{"formula": "Ni2PtS6", "sg": "C2/m", "case": "at 300 K", "xc": "r2SCAN+rVV10", "median velocity of phonons carrying heat along the best-conducting direction [km s⁻¹]": 2.7, "median phonon lifetime (heat-carrying modes, κ_max direction) [ps]": 39}
{"formula": "CaRuO3", "sg": "Cmcm, no. 63", "case": "at a temperature of 300 K", "xc": "r2SCAN", "median speed of heat-carrying phonons along the lowest-κ direction [km s⁻¹]": 2.7, "median phonon lifetime (heat-carrying modes, minimum-κ direction) [ps]": 14}
{"formula": "Ga5As3S3", "sg": "Pmm2, no. 25", "case": "at a temperature of 300 K", "xc": "r2SCAN", "median velocity of phonons carrying heat along the best-conducting direction [km s⁻¹]": 2.0, "median phonon lifetime (heat-carrying modes, κ_max direction) [ps]": 42}
{"formula": "Ge2P2S6", "sg": "P21/c, no. 14", "case": "at a temperature of 300 K", "xc": "r2SCAN", "median velocity of phonons carrying heat along the best-conducting direction [km s⁻¹]": 2.0, "median phonon lifetime (heat-carrying modes, κ_max direction) [ps]": 16}
{"formula": "Ba2FeAs2O6", "sg": "C2/m, no. 12", "case": "at a temperature of 300 K", "xc": "r2SCAN+U", "median velocity of phonons carrying heat along the best-conducting direction [km s⁻¹]": 2.0, "median phonon lifetime (heat-carrying modes, κ_max direction) [ps]": 4.6}
{"formula": "Ac3O4I", "sg": "P4/mmm", "case": "at 600 K", "xc": "r2SCAN", "median speed of heat-carrying phonons along the lowest-κ direction [km s⁻¹]": 1.6, "median phonon lifetime (heat-carrying modes, minimum-κ direction) [ps]": 14}
{"formula": "La2OTe2", "sg": "Ibam, no. 72", "case": "at a temperature of 300 K", "xc": "r2SCAN+rVV10", "median speed of heat-carrying phonons along the lowest-κ direction [km s⁻¹]": 1.3, "median phonon lifetime (heat-carrying modes, minimum-κ direction) [ps]": 11}
{"formula": "stibnite Sb2S3", "case": "at a temperature of 300 K", "xc": "r2SCAN+rVV10", "median speed of heat-carrying phonons along the lowest-κ direction [km s⁻¹]": 1.4, "median phonon lifetime (heat-carrying modes, minimum-κ direction) [ps]": 22}
{"formula": "AgSbO3", "sg": "C2/m, no. 12", "case": "at a temperature of 600 K", "xc": "r2SCAN", "median velocity of phonons carrying heat along the best-conducting direction [km s⁻¹]": 2.1, "median phonon lifetime (heat-carrying modes, κ_max direction) [ps]": 1.3}
{"formula": "Ba2SnO2Se2", "sg": "I4/mmm", "case": "at 300 K", "xc": "r2SCAN", "median velocity of phonons carrying heat along the best-conducting direction [km s⁻¹]": 2.2, "median phonon lifetime (heat-carrying modes, κ_max direction) [ps]": 8.4}
{"formula": "W3MoTe2Se6", "sg": "P-6m2, no. 187", "case": "at a temperature of 300 K", "xc": "r2SCAN+rVV10", "median velocity of phonons carrying heat along the best-conducting direction [km s⁻¹]": 2.2, "median phonon lifetime (heat-carrying modes, κ_max direction) [ps]": 45}
{"formula": "Cu2O3", "sg": "Fdd2", "case": "at 300 K", "xc": "r2SCAN", "median velocity of phonons carrying heat along the best-conducting direction [km s⁻¹]": 2.5, "median phonon lifetime (heat-carrying modes, κ_max direction) [ps]": 20}
{"formula": "KAgP2O6", "sg": "P21/c, no. 14", "case": "at a temperature of 300 K", "xc": "r2SCAN", "median group velocity vg of the heat carriers [km s⁻¹]": 1.7, "median relaxation time of heat-carrying phonons [ps]": 2.6}
{"formula": "RbNaPb2As2", "sg": "P3m1, no. 156", "case": "at a temperature of 300 K", "xc": "r2SCAN+rVV10", "median speed of heat-carrying phonons along the lowest-κ direction [km s⁻¹]": 0.80, "median phonon lifetime (heat-carrying modes, minimum-κ direction) [ps]": 9.4}
{"formula": "W3MoSe2S6", "sg": "P3m1", "case": "at 300 K", "xc": "r2SCAN+rVV10", "median speed of heat-carrying phonons along the lowest-κ direction [km s⁻¹]": 1.4, "median phonon lifetime (heat-carrying modes, minimum-κ direction) [ps]": 180}
{"formula": "Ge3SiO8", "sg": "P3221, no. 154", "case": "at a temperature of 300 K", "xc": "r2SCAN", "median speed of heat-carrying phonons along the lowest-κ direction [km s⁻¹]": 1.9, "median phonon lifetime (heat-carrying modes, minimum-κ direction) [ps]": 20}
{"formula": "InPO4·2H2O", "sg": "P21/c", "case": "at 300 K", "xc": "r2SCAN", "median group velocity vg of the heat carriers [km s⁻¹]": 2.8}
{"formula": "CuTaS3", "sg": "Pnma, no. 62", "case": "at a temperature of 300 K", "xc": "r2SCAN", "median velocity of phonons carrying heat along the best-conducting direction [km s⁻¹]": 2.2, "median phonon lifetime (heat-carrying modes, κ_max direction) [ps]": 32}
{"formula": "MnBO3", "sg": "C2/c, no. 15", "case": "at a temperature of 600 K", "xc": "r2SCAN+U", "median velocity of phonons carrying heat along the best-conducting direction [km s⁻¹]": 3.2, "median phonon lifetime (heat-carrying modes, κ_max direction) [ps]": 2.2}
{"formula": "Li2W2O7", "sg": "P-1, no. 2", "case": "at a temperature of 300 K", "xc": "r2SCAN", "median velocity of phonons carrying heat along the best-conducting direction [km s⁻¹]": 1.9, "median phonon lifetime (heat-carrying modes, κ_max direction) [ps]": 19}
{"formula": "orthorhombic PdS2", "case": "at a temperature of 300 K", "xc": "r2SCAN+rVV10", "median speed of heat-carrying phonons along the lowest-κ direction [km s⁻¹]": 1.3, "median phonon lifetime (heat-carrying modes, minimum-κ direction) [ps]": 59}
{"formula": "YbCuW2O8", "sg": "P2/c, no. 13", "case": "at a temperature of 300 K", "xc": "r2SCAN", "median speed of heat-carrying phonons along the lowest-κ direction [km s⁻¹]": 1.3, "median phonon lifetime (heat-carrying modes, minimum-κ direction) [ps]": 5.4}
{"formula": "Hf2SeS3", "sg": "P-3m1, no. 164", "case": "at a temperature of 300 K", "xc": "r2SCAN+rVV10", "median speed of heat-carrying phonons along the lowest-κ direction [km s⁻¹]": 1.3, "median phonon lifetime (heat-carrying modes, minimum-κ direction) [ps]": 85}
{"formula": "HfMoO4", "sg": "C2/m, no. 12", "case": "at a temperature of 600 K", "xc": "r2SCAN+U", "median speed of heat-carrying phonons along the lowest-κ direction [km s⁻¹]": 2.6, "median phonon lifetime (heat-carrying modes, minimum-κ direction) [ps]": 7.4}
{"formula": "Rb2MoO3(SeO3)", "sg": "Pnma, no. 62", "case": "at a temperature of 300 K", "xc": "r2SCAN", "median speed of heat-carrying phonons along the lowest-κ direction [km s⁻¹]": 1.5}
{"formula": "InAl3Te4", "sg": "P63mc", "case": "at 300 K", "xc": "r2SCAN+rVV10", "median velocity of phonons carrying heat along the best-conducting direction [km s⁻¹]": 1.4, "median phonon lifetime (heat-carrying modes, κ_max direction) [ps]": 34}
{"formula": "MnPS3", "sg": "R-3, no. 148", "case": "at a temperature of 300 K", "xc": "r2SCAN+rVV10", "median velocity of phonons carrying heat along the best-conducting direction [km s⁻¹]": 2.9, "median phonon lifetime (heat-carrying modes, κ_max direction) [ps]": 11}
{"formula": "Ca3Cu2O4Br2", "sg": "I4/mmm, no. 139", "case": "at a temperature of 300 K", "xc": "r2SCAN+rVV10", "median speed of heat-carrying phonons along the lowest-κ direction [km s⁻¹]": 1.8, "median phonon lifetime (heat-carrying modes, minimum-κ direction) [ps]": 23}
{"formula": "K2Co(CO3)2·4H2O", "sg": "P21/c, no. 14", "case": "at a temperature of 300 K", "xc": "r2SCAN+U+rVV10", "median group velocity vg of the heat carriers [km s⁻¹]": 1.9}
{"formula": "PrZnSbO", "sg": "P4/nmm, no. 129", "case": "at a temperature of 600 K", "xc": "r2SCAN", "median speed of heat-carrying phonons along the lowest-κ direction [km s⁻¹]": 1.6, "median phonon lifetime (heat-carrying modes, minimum-κ direction) [ps]": 11}
{"formula": "Sn2SeS3", "sg": "Cm", "case": "at 300 K", "xc": "r2SCAN+rVV10", "median velocity of phonons carrying heat along the best-conducting direction [km s⁻¹]": 2.5, "median phonon lifetime (heat-carrying modes, κ_max direction) [ps]": 18}
{"formula": "Sc3In3ZrSe8", "sg": "R-3m, no. 166", "case": "at a temperature of 300 K", "xc": "r2SCAN+rVV10", "median speed of heat-carrying phonons along the lowest-κ direction [km s⁻¹]": 1.3, "median phonon lifetime (heat-carrying modes, minimum-κ direction) [ps]": 6.8}